DFT results

Calculations on zinc-blende BeSe with Meep, on r2SCAN with the gap of HSE06 yield a wire-grid polarizer extinction ratio at 193 nm of 30.6 dB and a 193 nm transmittance as a wire-grid polarizer of 25 %.
With MACE-MPA-0 (machine-learned potential), we obtain for LiNbS3 (No. 148) a c44 of 14.01 GPa, a VRH Poisson's ratio of 0.261, a vL (polycrystal) of 4.068 km/s, a transverse acoustic velocity vT in polycrystalline form of 2.314 km/s and a ΘD (elastic) of 282.2 K.
With r2SCAN, we obtain for the V6ReGa(110) surface (No. 200) an electron work function of 3.9 eV.
With r2SCAN, we obtain for a dilute P impurity in Ni2GeSi (No. 11) (remark: it replaces Si; with a chemical potential of -0.53 eV for the replaced atom) an enthalpy of dissolution of the solute from its elemental form of -0.46 eV.
With r2SCAN+rVV10, we obtain for Cu4HfTe4 (P-43m) a net magnetization of 0.0 μ_B/atom.
Calculations on Ca2MgHgS4 (No. 121) with r2SCAN yield a calculated band-gap energy of 2.4 eV.
With LDA+U, we obtain for Ba3EuH4Cl4 (No. 107) (remark: doubtful: it includes the strain energy of another functional's geometry) a formation energy referenced to the P4/nmm phases of EuHCl and BaHCl of 12.38 meV per atom.
With r2SCAN+rVV10 with HSE06 band edges, we obtain for interstitial O in Au(SeO3)Cl (No. 2) (remark: further charges may be stable) an unpaired electron count at charge +1 of 1 and an unpaired electron count at charge 0 of 0.00.
With PET-OMat-S (machine-learned potential), we obtain for neutral interstitial C in V5Al2C3 (No. 166) (vs. pure elements, 40 atoms/cell) a ΔEf of 1.7 eV.
Calculations on the rutile-like CoC4N6(010) surface (terminated by N over 2 C) with r2SCAN yield a magnetization integrated within the sphere around each topmost Co atom of 2.51 μ_B.
With r2SCAN+rVV10 with HSE06 band edges, we obtain for the Mg vacancy in MgHg3Se4 (No. 215) (remark: further charges may be stable) a (4+/2+) charge transition level above the VBM of 0.12 eV, a (4+/2+) charge transition level below the CBM of 0.65 eV, a (2+/0) charge transition level above the VBM of 0.40 eV, a (2+/0) charge transition level below the CBM of 0.37 eV, a (0/2−) charge transition level above the VBM of 0.46 eV and a (0/2−) charge transition level below the CBM of 0.30 eV.
Calculations on WTe2 (Pmn21) with r2SCAN + spin-orbit coupling (remark: The undoped crystal's own electrons and holes change the coefficient by 10 μV/K or more up to 10²⁰ per cm³ at 300 K, up to 10²¹ at 600 K and up to 10²¹ at 900 K, and the second set's often at heavier doping and lower temperature too. Those values, of which some even have their sign reversed, hang on the overlap, and on giving electrons and holes the same relaxation time. r2SCAN can close a real gap. HSE06 gives these bands no gap) yield an intrinsic Seebeck coefficient at room temperature of -19 uV/K, an intrinsic Seebeck coefficient at 600 K of -33 uV/K and an intrinsic Seebeck coefficient at 900 K of -31 uV/K.
Calculations on Mg6TeS4Se (No. 8) with GLLB-SC yield an electron effective mass m* of 0.28 m0.
Calculations on ZnRhSnS4 (No. 74) with r2SCAN yield a principal component of the electric field gradient at the tin site of -6.45 ×10²¹ V/m² and a quadrupole asymmetry parameter for tin of 0.01.
With PBEsol, we obtain for SrLa2Zn3 (No. 123) a lowest Γ-point phonon frequency excluding acoustic modes (imaginary reported as negative) of 62.03 1/cm.
With r2SCAN, we obtain for BaCaZr2O6 (No. 123) an energy offset between the first and second valence bands of 0.00 eV.